Simulation summary

Within DFT (r2SCAN), Bi2S3 (space group #11) is found to have a unit cell volume of 292.7 Å³ and a number of formula units Z of 2.
Ca2CrO3Br (space group #129) was studied in PET-OMat-S+D3(BJ) (machine-learned potential) (remark: not the ground state), where its unit cell volume (Z = 2) equals 214.6 Å³ and its volume per atom equals 15.33 Å³.
Within DFT-PBEsol, HfMoC2 (space group P63/mmc) is found to have a unit cell volume of 87.81 Å³, a number of atoms in the cell of 8 and a volume per atom of 10.98 Å³.
In2B2As3Sb (space group Cm) was studied in hybrid DFT (HSE06), where its unit cell volume equals 339.9 Å³ and its number of atoms in the cell equals 16.
HfZrS2Se2 (space group Cm) was studied in rVV10, where its unit cell volume equals 292.6 Å³ and its number of formula units Z equals 2.
Ag2MnSnSe4 (space group #31) was studied in r2SCAN+rVV10, where its unit cell volume equals 424.6 Å³, its number of formula units Z equals 2 and its volume per atom equals 26.54 Å³.
Within r2SCAN+rVV10, ordered WBSe2.75S0.25 (space group #164) is found to have a unit cell volume of 756.8 Å³ and a number of atoms in the cell of 40.
Within GFN1-xTB (tight binding), zinc-blende GaN (space group #216) is found to have a unit cell volume of 103.3 Å³ and a number of atoms in the cell of 8.
K3AgH2N2 (space group R3m) was studied in SevenNet-0 (machine-learned potential), where its unit cell volume (hexagonal axes) equals 451.5 Å³, its number of atoms in the cell equals 24 and its volume per atom equals 18.81 Å³.
Al2PoTe2 (space group Imm2) was studied in optB88-vdW, where its unit cell volume equals 341.1 Å³ and its number of formula units Z equals 2.
Within r2SCAN+U, CoMnO2 (space group #33) is found to have a unit cell volume of 201.8 Å³ and a number of atoms in the cell of 16.
Within DFT (r2SCAN), BaPtGe3 (space group #107) is found to have a unit cell volume of 216.4 Å³, a number of formula units Z of 2 and a volume per atom of 21.64 Å³.